Simulation summary

* K2TlYF6 (potassium thallium yttrium fluoride) (R3): r2SCAN shifted to the HSE06 gap static refractive index n(0) 1.51, high-frequency dielectric constant 2.28, refractive index at a wavelength of 589 nm 1.53, birefringence Δn at long wavelengths 0.003, 589 nm birefringence 0.002, Abbe number (νd) 46